Computed values

PET-OMat-S (machine-learned potential) run on WNi in Pmma finished: lowest optical phonon frequency at Γ (imaginary shown as negative) = 57.12 cm⁻¹
the RPA on a reaction (on r2SCAN's orbitals, with some energies from r2SCAN+rVV10) run on GeI2Cl2 in C2/c (remark: with the correction of another form of a product) finished: energy to liberate solid I (RPA) = 0.35 eV per I atom
band alignment in G0W0 (on r2SCAN's bands) run on Bi2GeTe4 in R-3m, (0001) slab finished: surface quasiparticle ionisation energy (IE) from G_0W_0 = 5.33 eV, depth of the G0W0 conduction band minimum below the vacuum level at the most stable surface = 4.56 eV
r2SCAN with HSE06 band edges run on scheelite-type HfGeO4, N_O (remark: further charges may be stable) finished: N_unpaired (q = +3) = 0.00, N_unpaired (q = +2) = 1, N_unpaired (q = 0) = 1, N_unpaired (q = -1) = 0.00
r2SCAN meta-GGA run on SrSnSi in C2/m finished: V_zz at the Si nucleus = -2.75 ×10²¹ V/m², asymmetry parameter of the electric field gradient at Si = 0.31
HSE06 + spin-orbit coupling run on Ba2SrCaTe4 in P2/m, negative charge carriers (e⁻) finished: max. power factor/τ (T = 300 K) = 9.8 ×10¹⁰ W/(m K² s), max. power factor/τ (T = 600 K) = 28 ×10¹⁰ W/(m K² s), max. power factor/τ (T = 900 K) = 51 ×10¹⁰ W/(m K² s)
r2SCAN shifted to the HSE06 gap run on Ba4La2Ti3Nb2O18 in R-3m finished: energy at which direct absorption first reaches 1 per micrometre = 4.00 eV, calculated absorption onset relative to the band gap = 0.17 eV, energy at which direct absorption first reaches 10 per micrometre = 4.47 eV, absorption coefficient at 589 nm from direct transitions = 0.00 per μm, ideal PCE at 0.5 μm absorber thickness (direct transitions only) = 0.0 %
r2SCAN+rVV10 with HSE06 band edges run on C2/c ZrMo2O8(001) on P-62m CaP(10-10) finished: valence band offset of ZrMo2O8 with respect to CaP = -4.16 eV, conduction band offset of ZrMo2O8 with respect to CaP = -0.86 eV